Calculated properties

orthorhombic Hf3MnIr2 (space group #65) / DFT-r2SCAN / electron occupation of the 5d subshell per hafnium atom: 3.0 / occupied Hf 5d band center relative to the Fermi level: -3.34 eV / electron occupation of the 3d subshell per manganese atom: 6.0 / occupied Mn 3d band center relative to the Fermi level: -1.62 eV / electron occupation of the 5d subshell per iridium atom: 7.9 / occupied Ir 5d band center relative to the Fermi level: -3.88 eV
monoclinic Mn2PtAu4 (space group #12) / r²SCAN + SOC / spin-only saturation magnetization μ₀M_s: 0.88 T
tetragonal Hf2NbGa (space group #123) / DFT-PBEsol / density of states within about 0.2 eV of the Fermi energy: 0.977 states/eV per atom / Fermi-surface average of v_F: 3.623 10⁵ m/s / G_H: 47.75 GPa / Hill-averaged Young's modulus: 127.6 GPa / C11: 172.0 GPa / C12: 133.3 GPa
rhombohedral Zn2Ga2O5 (space group #160) / DFT-r2SCAN / Zn phonon band center: 194 cm⁻¹ / Ga phonon band center: 226 cm⁻¹ / O phonon band center: 467 cm⁻¹
tetragonal BaGe2As2 (space group #105), temperature: 300, bands: hse06, carriers: holes, doping: 19 / perturbation theory (r²SCAN) / ε_inf specified in the AMSET settings: 12.4
La3GeSi (space group Pmmn) / DFT-r2SCAN / ⟨V_Bader⟩(La): 27.2 Å^3 / ⟨V_Bader⟩(Ge): 31.0 Å^3 / ⟨V_Bader⟩(Si): 29.9 Å^3
rock-salt barium oxide / DFT-r2SCAN / aggregate shear-wave velocity V_S: 2.500 km s⁻¹ / elastic Debye temperature θ_D: 299.6 K [measured: transverse speed of sound = 2.43 km/s (rock salt, polycrystal), Debye temperature = 291.6 K (rock salt, 298 K, from elastic constants, Hill average of single-crystal constants)]
Pt8InGa2 (space group C2/m) / DFT-r2SCAN / absorption cross section per particle volume (C_abs/V) for a small sphere immersed in water, 400 to 700 nm: 17 μm²/μm³ / absorption cross section per particle volume (C_abs/V) for a small sphere immersed in water, 700 to 1350 nm: 4.2 μm²/μm³